Simulation summary

Task: estimate the r²SCAN result for rhombohedral ScLuN$_2$ in R-3m, rhombohedral.
Answer: unit-cell volume (hexagonal axes) 148.0 Å³ and number of formula units Z 3